Calculated properties

Co₅Ti₆ in #71 by PET-OMat-S (machine-learned potential) → unit cell volume 305.4 Å³, number of formula units Z 2
Sc₅Ga₃ in #193 by vdW-DF2 → volume of the unit cell 352.0 Å³, number of atoms in the cell 16, volume per atom 22.00 Å³